crystal, symmetry, method, remark, magnetization M [μB/atom]
Ca2CoPt3, "R-3m, #166", DFT-PBEsol, not the ground state, 0.24
KV3O7, "C2/m, #12", r²SCAN+U, the magnetic order is undecided, 0.18